Computed values

Ca-Ag-In compound Ca2AgIn (Pmma, No. 51); r2SCAN meta-GGA; PDOS(EF) of calcium 3d orbitals per eV per atom of Ca 0.50; PDOS(EF) of silver 4d orbitals per eV per atom of Ag 0.026; PDOS(EF) of indium 5s orbitals per eV per atom of In 0.041; PDOS(EF) of indium 5p orbitals per eV per atom of In 0.58
Ir2Si on α-Ga2O3(0001); r²SCAN with HSE06 band edges (remark: this method failed its lab check); φBn 0.47 eV; φBp 4.15 eV